{"compound": "CoPd3Ni2", "space_group": "Amm2", "method": "PBE", "unit cell volume (12 atoms) [Å³]": 160.0}
{"compound": "In3Al4P6As", "space_group": "R3m, #160", "method": "PET-OMat-S (machine-learned potential)", "unit cell volume (hexagonal axes, Z = 3) [Å³]": 987.4}
{"compound": "RbKGeI4", "space_group": "I4mm", "method": "r2SCAN+rVV10", "unit cell volume [Å³]": 599.3, "number of formula units Z": 2, "volume per atom [Å³]": 42.81}
{"compound": "Ba3Ag2In9", "space_group": "Immm, #71", "method": "r2SCAN", "unit cell volume (Z = 2) [Å³]": 792.1}
{"compound": "L21 MgSnNi2", "method": "SCAN", "unit cell volume (16 atoms) [Å³]": 224.3}
{"compound": "low cristobalite (SiO2)", "method": "PET-OMat-S+D3(BJ) (machine-learned potential)", "unit cell volume (Z = 4) [Å³]": 166.7}
{"compound": "InAlO2", "space_group": "R32, #155", "method": "r2SCAN", "unit cell volume (hexagonal axes) [Å³]": 337.2, "number of formula units Z": 6}
{"compound": "W2Be3Si", "space_group": "Cmcm, #63", "method": "r2SCAN", "unit cell volume (Z = 4) [Å³]": 262.1}